Within PBEsol, Al9 Ta2 Ti1 [No. 12] is found to have a unit cell volume (24 atoms) of 374.1 Å³. Al2 Ca1 Pd1 Si1 [No. 42] was studied in LAK, where its unit cell volume (Z = 4) equals 374.4 Å³ and its volume per atom equals 18.72 Å³. Within r²SCAN+D3(BJ), Bi2 O4 Sr1 [No. 166] is found to have a unit cell volume (hexagonal axes, 21 atoms) of 402.3 Å³. Within r²SCAN+rVV10, F4 Pb1 Zn1 [No. 36] is found to have a unit cell volume (24 atoms) of 326.4 Å³. Hf1 Si8 Ti1 V2 [No. 38] was studied in SevenNet-l3i5 (machine-learned potential), where its unit cell volume equals 343.9 Å³, its number of formula units Z equals 2 and its volume per atom equals 14.33 Å³. thallium tantalum selenide [No. 217] was studied in LDA, where its unit cell volume (Z = 2) equals 458.4 Å³ and its volume per atom equals 28.65 Å³. Gd4O4SeS [P2/m] was studied in SevenNet-l3i5 (machine-learned potential), where its unit cell volume (10 atoms) equals 178.4 Å³ and its volume per atom equals 17.84 Å³. Se1 Sn3 Zr5 [No. 193] was studied in r²SCAN, where its unit cell volume equals 389.7 Å³ and its number of atoms in the cell equals 18.